Calculated properties

[DFT-r2SCAN] SnSr4NaSe2S2 in P2/c: total spin moment = 0.00 μB/formula unit
[r2SCAN+U] VSbO4 in I41md: total spin moment per formula unit = 2.00 μB
[DFT-r2SCAN] Ir7MgSr24O48 in P-1 (remark: the magnetic order is undecided): magnetic moment = 0.76 μB per formula unit
[DFT-r2SCAN] Zn56Mg7PbO64 in Cm: total spin moment = 0.00 μB/formula unit
[r2SCAN+U+rVV10] Co3Tl2Cl8 in C2/m: total magnetic moment = 0.00 μB per formula unit
[WC] CuAu-I-type MnNi (remark: other calculations of this phase find no net moment): total magnetic moment per formula unit = 4.38 μB
[r2SCAN+rVV10] La2GeCl2 in C2/m: total spin moment per formula unit = 0.00 μB
[vdW-DF2] Pt3Co7Fe2 in Cm (remark: another spin order may be lower): magnetic moment = 18.07 μB/formula unit
[DFT-PBEsol] Hg2CeSr in P4/mmm (remark: another spin order may be lower): total magnetic moment = 0.93 μB per formula unit
[DFT-r2SCAN] ZrMnGe in P-62m: total spin moment = 2.87 μB per formula unit
[DFT-r2SCAN] Ni2PtFeMn2 in P4mm (remark: another spin order may be lower): net moment per formula unit = 12.91 μB
[DFT-r2SCAN] RhGe2 in C2/m: magnetic moment = 0.00 μB per formula unit
[DFT-PBE] rutile NiF2 in P42/mnm (remark: in its own antiferromagnetic order): total magnetic moment per formula unit = 0.00 μB
[DFT-r2SCAN] MnAg2O2F in P-3m1 (remark: another spin order may be lower): net moment = 3.97 μB per formula unit
[DFT-r2SCAN] TaCo2Pd in Pmmn (remark: another spin order may be lower): net magnetic moment per formula unit = 2.02 μB
[r2SCANh] TaHoCa2O6 in P21/c (remark: 4f moments left out): total magnetic moment = 0.00 μB per formula unit